Computed values

crystal  space group  case  functional  remark  result
hexagonal V$_2$TiCN$_2$  P$\bar{6}$m2, hexagonal  at the lattice parameters of TiW$_2$CN$_2$  r2SCAN  -  D(E) averaged from about 0.2 eV below to about 0.2 eV above E$_F$ 0.407 states/eV per atom; spin polarization near the Fermi level -61.19 %; largest local spin magnetic moment μ$_{spin}$ 0.526 μB
CsCl-type PbLi(110)  -  22.7 Å thick film  PBEsol  doubtful  D(E) averaged from about 0.2 eV below to about 0.2 eV above E$_F$ 0.354 states/eV per atom